crystal  symmetry  system  functional  result
monoclinic Ga5 Pt2 Sc4  No. 10  -  r2SCAN  formation enthalpy -0.82 eV atom⁻¹
RbPt4Sn12  Im-3  (100) surface  r2SCAN  work function φ 4.01 eV